| Formula | Symmetry | System | Method | Result |
|---|---|---|---|---|
| hexagonal Ti4ZnSnC2 | P-6m2 | - | r²SCAN | bandgap calculated with spin–orbit coupling (SOC) 0.00 eV |
| orthorhombic MnPd8Bi2 | Immm | - | r²SCAN | bandgap calculated with spin–orbit coupling (SOC) 0.00 eV |
| Sr2Cu4Ge3Sb | P-4m2 | - | r²SCAN | bandgap calculated with spin–orbit coupling (SOC) 0.00 eV |
| tetragonal PdCuAu6 | P4/mmm | - | r²SCAN | bandgap calculated with spin–orbit coupling (SOC) 0.00 eV |
| monoclinic Y4SnTeSe2 | P2/m | - | HSE06 | bandgap calculated with spin–orbit coupling (SOC) 0.00 eV |
| tetragonal Ra3Am2O7 | I4/mmm | - | r²SCAN | bandgap calculated with spin–orbit coupling (SOC) 0.00 eV |
| cubic V15Pt | Pm-3m | - | r²SCAN | bandgap calculated with spin–orbit coupling (SOC) 0.00 eV |
| V1.75Nb0.25O5 | C2/c | random alloy | HSE06 | bandgap calculated with spin–orbit coupling (SOC) 2.83 eV; calculated lowest direct bandgap 3.06 eV; calculated bowing parameter b of the energy gap -0.09 eV |
| orthorhombic SrAu3Sb | Cmcm | - | r2SCAN+rVV10 | bandgap calculated with spin–orbit coupling (SOC) 0.00 eV |
| trigonal ordered TiTe1.5Se0.5 | P-3m1 | - | HSE06 | bandgap calculated with spin–orbit coupling (SOC) 0.00 eV |
| tetragonal HfGaAl2 | I4/mmm | - | r²SCAN | bandgap calculated with spin–orbit coupling (SOC) 0.00 eV |
| tetragonal Y5Fe2Bi | I4/mcm | - | r²SCAN | bandgap calculated with spin–orbit coupling (SOC) 0.00 eV |
| tetragonal Hf2IrCu | P4/mmm | - | r²SCAN | bandgap calculated with spin–orbit coupling (SOC) 0.00 eV |
| tetragonal Ca16Al23SbO52 | I-4 | - | HSE06 | bandgap calculated with spin–orbit coupling (SOC) 2.92 eV |
| Sr3Tl5 | Cmcm | - | r²SCAN | bandgap calculated with spin–orbit coupling (SOC) 0.00 eV |
| Ta2WMn | Fm-3m | - | r²SCAN | bandgap calculated with spin–orbit coupling (SOC) 0.00 eV |
| monoclinic In7Sn3 | C2/m | - | r²SCAN | bandgap calculated with spin–orbit coupling (SOC) 0.00 eV |
| AgAu5Sb | P4/mmm | - | r²SCAN | bandgap calculated with spin–orbit coupling (SOC) 0.00 eV |
| cubic Cu3AuSn | P2_13 | - | r²SCAN | bandgap calculated with spin–orbit coupling (SOC) 0.00 eV |
| tetragonal Gd9Bi5O5 | P4/n | - | r²SCAN | bandgap calculated with spin–orbit coupling (SOC) 0.00 eV |
| hexagonal Zr6PtSn2 | P-62m | - | r²SCAN | bandgap calculated with spin–orbit coupling (SOC) 0.00 eV |
| cubic Ca2PdPtH6 | Fm-3m | - | HSE06 | bandgap calculated with spin–orbit coupling (SOC) 0.00 eV |
| orthorhombic Cu2Au3Al2 | Immm | - | r²SCAN | bandgap calculated with spin–orbit coupling (SOC) 0.00 eV |
| tetragonal CsOsIrP2 | I-4m2 | - | HSE06 | bandgap calculated with spin–orbit coupling (SOC) 0.00 eV |
| orthorhombic BiGaGe10O24 | Cmm2 | - | HSE06 | bandgap calculated with spin–orbit coupling (SOC) 2.03 eV |
| EuAmO4 | R-3m | - | r²SCAN | bandgap calculated with spin–orbit coupling (SOC) 0.00 eV |
| Y2AlSn | P21/m | - | r²SCAN | bandgap calculated with spin–orbit coupling (SOC) 0.00 eV |
| tetragonal TlAg8Cu8Al15S32 | P-4 | - | r2SCANh | bandgap calculated with spin–orbit coupling (SOC) 1.71 eV; mass density 3.91 g/cm3; decomposition energy (negative if stable) 40 meV atom⁻¹ |
| orthorhombic SrHf2N3 | Immm | - | r²SCAN | bandgap calculated with spin–orbit coupling (SOC) 0.00 eV |
| orthorhombic Sr4SnBiO | Cmcm | - | r2SCAN+rVV10 | bandgap calculated with spin–orbit coupling (SOC) 0.00 eV |
| cubic FeRh6Ir | Fm-3m | - | r²SCAN | bandgap calculated with spin–orbit coupling (SOC) 0.00 eV |
| PtCuSb | Cmce | - | r²SCAN | bandgap calculated with spin–orbit coupling (SOC) 0.00 eV |